Task: estimate the HSE06 result for tetragonal ScAl$_{2}$Ga$_{2}$N$_{5}$ [I$\bar{4}$m2].
Answer: unit-cell volume 230.9 Å³ and number of formula units Z 2